First-principles data

| Compound | Symmetry | Theory | Result |
|---|---|---|---|
| Cs2UF6 | Immm | HSE06 | calculated smallest direct band-gap energy E_g,dir 3.53 eV |
| RbAmSe4 | P4/nbm | r2SCAN+rVV10 | selenium 4p band centre (filled states only, Fermi level at zero) -2.72 eV |